DFT results

## Mn2HfV2O6 (Pnma)
r2SCAN+U results
volume: 11.4 Å³/atom

## In2BiSe (R-3m)
MS-B86bl results
volume: 27.9 Å³/atom